DFT results

| Crystal | Symmetry | Case | Theory | Result |
|---|---|---|---|---|
| rhombohedral HfTa(PO$_{4}$)$_{3}$ | R3c | at 300 K | r²SCAN | cubic forces at classical thermal displacements percent of harmonic 13 |
| rhombohedral InAl$_{3}$(BO$_{3}$)$_{4}$ | R32 | at 300 K | r²SCAN | cubic forces at classical thermal displacements percent of harmonic 11; four phonon percent of heat carrying phonons scattering 4; tunnelling percent of conductivity 6 |
| monoclinic PdGeSe$_{3}$ | C2/m | at 600 K | r2SCAN+rVV10 | cubic forces at classical thermal displacements percent of harmonic 24; four phonon percent of heat carrying phonons scattering 24; tunnelling percent of conductivity 3 |
| monoclinic Dy$_{2}$O$_{2}$(SO$_{4}$) | C2/c | at 600 K | r²SCAN | cubic forces at classical thermal displacements percent of harmonic 18; four phonon percent of heat carrying phonons scattering 16; tunnelling percent of conductivity 20 |
| monoclinic LiInMo$_{2}$O$_{8}$ | C2/c | at 600 K | r²SCAN | cubic forces at classical thermal displacements percent of harmonic 20; four phonon percent of heat carrying phonons scattering 11; tunnelling percent of conductivity 31 |
| orthorhombic BaHo$_{2}$O$_{4}$ | Pnma | at 300 K | r²SCAN | cubic forces at classical thermal displacements percent of harmonic 15; four phonon percent of heat carrying phonons scattering 5; tunnelling percent of conductivity 6 |
| tetragonal Cu$_{2}$MgSiSe$_{4}$ | I$\bar{4}$2m | at 300 K | r²SCAN | cubic forces at classical thermal displacements percent of harmonic 21; four phonon percent of heat carrying phonons scattering 16; tunnelling percent of conductivity 2 |
| rhombohedral CuCrSe$_{2}$ | R3m | at 300 K | r²SCAN | cubic forces at classical thermal displacements percent of harmonic 21; four phonon percent of heat carrying phonons scattering 12; tunnelling percent of conductivity 5 |
| monoclinic SnTeSe$_{4}$ | P2/m | at 600 K | r2SCAN+rVV10 | cubic forces at classical thermal displacements percent of harmonic 25; four phonon percent of heat carrying phonons scattering 12; tunnelling percent of conductivity 11 |
| monoclinic MnP$_{2}$O$_{8}$ | C2/c | at 300 K | r2SCAN+U | cubic forces at classical thermal displacements percent of harmonic 13; four phonon percent of heat carrying phonons scattering 14; tunnelling percent of conductivity 5 |
| tetragonal PtS | P4$_{2}$/m | at 300 K | r²SCAN | cubic forces at classical thermal displacements percent of harmonic 12; four phonon percent of heat carrying phonons scattering 17; tunnelling percent of conductivity 0.00 |
| NaMnSi2O6 | C2/c | at 300 K | r2SCAN+U | cubic forces at classical thermal displacements percent of harmonic 14; four phonon percent of heat carrying phonons scattering 9; tunnelling percent of conductivity 7 |
| orthorhombic Y$_{2}$TeSe$_{2}$ | Immm | at 600 K | r2SCAN+rVV10 | cubic forces at classical thermal displacements percent of harmonic 26; four phonon percent of heat carrying phonons scattering 26; tunnelling percent of conductivity 7 |
| tetragonal Ca$_{4}$SiP$_{4}$ | P4$_{2}$/nmc | at 300 K | r²SCAN | cubic forces at classical thermal displacements percent of harmonic 18; four phonon percent of heat carrying phonons scattering 5; tunnelling percent of conductivity 6 |
| BaAl2Se4 | Cccm | at 600 K | r2SCAN+rVV10 | cubic forces at classical thermal displacements percent of harmonic 25; four phonon percent of heat carrying phonons scattering 12; tunnelling percent of conductivity 11 |
| trigonal Sm$_{2}$O$_{3}$ | P$\bar{3}$m1 | at 600 K | r²SCAN | cubic forces at classical thermal displacements percent of harmonic 22; four phonon percent of heat carrying phonons scattering 22; tunnelling percent of conductivity 15 |
| orthorhombic La$_{4}$O$_{4}$Se$_{2}$S | Amm2 | at 600 K | r²SCAN | cubic forces at classical thermal displacements percent of harmonic 22; four phonon percent of heat carrying phonons scattering 11; tunnelling percent of conductivity 15 |
| monoclinic Ca$_{2}$V$_{3}$O$_{8}$ | C2/m | at 300 K | r2SCAN+U | cubic forces at classical thermal displacements percent of harmonic 15; four phonon percent of heat carrying phonons scattering 5; tunnelling percent of conductivity 10 |
| monoclinic La$_{2}$CoHfO$_{6}$ | P2$_{1}$/c | at 600 K | r2SCAN+U | cubic forces at classical thermal displacements percent of harmonic 21; four phonon percent of heat carrying phonons scattering 11; tunnelling percent of conductivity 28 |
| Mn3TiO8 | P63mc | at 600 K | r2SCAN+U | cubic forces at classical thermal displacements percent of harmonic 18; four phonon percent of heat carrying phonons scattering 4; tunnelling percent of conductivity 6 |
| Ca7CuPt2O12 | C2 | at 300 K | r²SCAN | cubic forces at classical thermal displacements percent of harmonic 16; four phonon percent of heat carrying phonons scattering 8; tunnelling percent of conductivity 20 |
| rhombohedral CdHPO$_{3}$ | R$\bar{3}$ | at 600 K | r²SCAN | cubic forces at classical thermal displacements percent of harmonic 21; four phonon percent of heat carrying phonons scattering 23; tunnelling percent of conductivity 44 |
| tetragonal Sr$_{2}$Ca$_{2}$Sb$_{2}$O | I4/mmm | at 300 K | r2SCAN+rVV10 | cubic forces at classical thermal displacements percent of harmonic 15; four phonon percent of heat carrying phonons scattering 17; tunnelling percent of conductivity 3 |
| orthorhombic Sr$_{4}$FePtO$_{8}$ | Cmmm | at 300 K | r2SCAN+U | cubic forces at classical thermal displacements percent of harmonic 17; four phonon percent of heat carrying phonons scattering 13; tunnelling percent of conductivity 15 |
| BaGaSnH | P3m1 | at 600 K | r²SCAN | cubic forces at classical thermal displacements percent of harmonic 30; tunnelling percent of conductivity 3 |
| KZn4Sb3O12 | R3, No. 146 | T = 300 K | r²SCAN | cubic forces at classical thermal displacements percent of harmonic 15; four phonon percent of heat carrying phonons scattering 6; tunnelling percent of conductivity 6 |
| rhodochrosite (manganese carbonate) | R-3c | T = 300 K | r2SCAN+U | cubic forces at classical thermal displacements percent of harmonic 13; four phonon percent of heat carrying phonons scattering 10; tunnelling percent of conductivity 6 |
| orthorhombic BaGa$_{2}$B$_{2}$O$_{7}$ | Cmcm | at 600 K | r²SCAN | cubic forces at classical thermal displacements percent of harmonic 21; four phonon percent of heat carrying phonons scattering 22; tunnelling percent of conductivity 22 |
| monoclinic YAlTe$_{2}$ | Pm | at 300 K | r2SCAN+rVV10 | cubic forces at classical thermal displacements percent of harmonic 18; four phonon percent of heat carrying phonons scattering 8; tunnelling percent of conductivity 1 |
| monoclinic ScO$_{2}$ | C2/m | at 300 K | r²SCAN | cubic forces at classical thermal displacements percent of harmonic 16; four phonon percent of heat carrying phonons scattering 4; tunnelling percent of conductivity 1 |
| SrCa2CuF8 | P-1 | at 300 K | r²SCAN | cubic forces at classical thermal displacements percent of harmonic 20; four phonon percent of heat carrying phonons scattering 16; tunnelling percent of conductivity 30 |
| CuAlSnS4 | Imma | at 600 K | r²SCAN | cubic forces at classical thermal displacements percent of harmonic 24; four phonon percent of heat carrying phonons scattering 13; tunnelling percent of conductivity 11 |